First-principles data

MACE-MPA-0+D3(BJ) (machine-learned potential) gives Sr2ZrHfO6 (I4/m) a unit cell volume (20 atoms) of 278.6 Å³ and a volume per atom of 13.93 Å³.